## cubic perovskite KMgF3 in Pm-3m
r²SCAN+D4 results
cell volume (5 atoms): 62.26 Å³
volume per atom: 12.45 Å³

## Ga2SbAs in Cm
DFT (r2SCAN) results
unit cell volume: 206.4 Å³
number of formula units Z: 2
volume per atom: 25.80 Å³

## Gd2NH3 in Pn-3m
DFT (r2SCAN) results
conventional cell volume: 154.8 Å³
number of atoms in the cell: 12
volume per atom: 12.90 Å³

## Zr3SiO8 in Immm
DFT (r2SCAN) results
volume of the conventional unit cell (24 atoms): 276.6 Å³

## strontium copper phosphide (SrCu4P2) in R-3m
DFT-PBEsol results
volume of the unit cell (hexagonal axes): 319.3 Å³
number of formula units Z: 3
volume per atom: 15.20 Å³

## Cs2AuCuSeS in P1
PET-OMAD-S (machine-learned potential) results
cell volume V (6 atoms): 212.1 Å³

## YAuZn intermetallic in Imm2
DFT (r2SCAN) results
unit cell volume: 246.4 Å³
number of formula units Z: 4
volume per atom: 20.53 Å³

## zirconium titanium carbide (Zr2TiC3) in I4/mmm
MS0 results
conventional cell volume (Z = 2): 146.3 Å³